At the r2SCAN meta-GGA level, HgCsHF6 (Cm, no. 8) shows a m*_DOS (electrons) of 13 m0, a NC (300 K) of 1.2e+21 per cm³, a ΔE to next CB of 4.86 eV, a hole mass of 1.9 m0, a DOS effective mass m*_DOS (holes) of 8.7 m0 and an effective density of states at the valence band edge at 300 K of 6.4e+20 per cm³. At the r2SCAN meta-GGA level, dysprosium hexacyanocobaltate (P63/mmc, no. 194) shows a m*_DOS (electrons) of 1.7 m0, a NC (300 K) of 5.5e+19 per cm³, a ΔE to next CB of 0.05 eV, a hole mass of 4.6 m0, a DOS effective mass m*_DOS (holes) of 9.4 m0 and an effective density of states at the valence band edge at 300 K of 7.2e+20 per cm³. At the r2SCAN meta-GGA level, K5Mo4O14F (C2/c) shows a m*_DOS (electrons) of 7.2 m0, a NC (300 K) of 4.8e+20 per cm³, a ΔE to next CB of 0.00 eV, a hole mass of 18 m0, a DOS effective mass m*_DOS (holes) of 11 m0 and an effective density of states at the valence band edge at 300 K of 9.2e+20 per cm³. At the r²SCAN+rVV10 level, ZrSm3Cs3S8 (R-3m, no. 166) shows a m*_DOS (electrons) of 0.62 m0, a NC (300 K) of 1.2e+19 per cm³, a ΔE to next CB of 0.30 eV, a hole mass of 0.93 m0, a DOS effective mass m*_DOS (holes) of 2.1 m0 and an effective density of states at the valence band edge at 300 K of 7.7e+19 per cm³. At the r²SCAN+rVV10 level, C8H16MnN6O8 (P21/c) shows a m*_DOS (electrons) of 12 m0, a NC (300 K) of 1e+21 per cm³, a gap to the next-higher conduction band in the same spin channel of 0.00 eV, an energy distance to the bottom of the conduction band of opposite spin of 0.33 eV, a DOS effective mass m*_DOS (holes) of 17 m0 and an effective density of states at the valence band edge at 300 K of 1.8e+21 per cm³. At the r2SCAN meta-GGA level, KInSe2O6 (Pnma, no. 62) shows a m*_DOS (electrons) of 1.0 m0, a NC (300 K) of 2.6e+19 per cm³, a ΔE to next CB of 0.00 eV, a hole mass of 3.6 m0, a DOS effective mass m*_DOS (holes) of 6.2 m0 and an effective density of states at the valence band edge at 300 K of 3.8e+20 per cm³. According to r2SCAN meta-GGA, TaPbF7 (P21/m, no. 11) has a m*_DOS (electrons) of 9.1 m0, a NC (300 K) of 6.9e+20 per cm³, a ΔE to next CB of 0.00 eV, a hole mass of 2.7 m0, a DOS effective mass m*_DOS (holes) of 4.4 m0 and an effective density of states at the valence band edge at 300 K of 2.3e+20 per cm³. According to r²SCAN+rVV10, C14H17FO4 (P-1) has a m*_DOS (electrons) of 4.7 m0, a NC (300 K) of 2.6e+20 per cm³, a ΔE to next CB of 0.31 eV, a DOS effective mass m*_DOS (holes) of 18 m0, an effective density of states at the valence band edge at 300 K of 1.9e+21 per cm³ and an energy separation ΔE to the next valence band of 0.00 eV. According to r²SCAN+U, Ac2CeCs3O6 (C2/m, no. 12) has a m*_DOS (electrons) of 0.89 m0, a NC (300 K) of 2.1e+19 per cm³, a gap to the next-higher conduction band in the same spin channel of 0.92 eV, an energy distance to the bottom of the conduction band of opposite spin of 0.02 eV, a DOS effective mass m*_DOS (holes) of 18 m0 and an effective density of states at the valence band edge at 300 K of 1.9e+21 per cm³. At the r²SCAN+U level, V5Li3O10 (P-1, no. 2) shows a m*_DOS (electrons) of 5.8 m0, a NC (300 K) of 3.5e+20 per cm³, a gap to the next-higher conduction band in the same spin channel of 0.07 eV, a hole mass of 14 m0, a DOS effective mass m*_DOS (holes) of 12 m0 and an effective density of states at the valence band edge at 300 K of 1e+21 per cm³. According to r²SCAN+rVV10, SiOCl2 (P-1, no. 2) has a m*_DOS (electrons) of 0.54 m0, a NC (300 K) of 1e+19 per cm³, a ΔE to next CB of 1.07 eV, a hole mass of 4.1 m0, a DOS effective mass m*_DOS (holes) of 6.0 m0 and an effective density of states at the valence band edge at 300 K of 3.7e+20 per cm³. At the r²SCAN+rVV10 level, SnThCl6 (P-31c, no. 163) shows a m*_DOS (electrons) of 10 m0, a NC (300 K) of 8.2e+20 per cm³, a ΔE to next CB of 0.00 eV, a hole mass of 0.85 m0, a DOS effective mass m*_DOS (holes) of 0.82 m0 and an effective density of states at the valence band edge at 300 K of 1.8e+19 per cm³.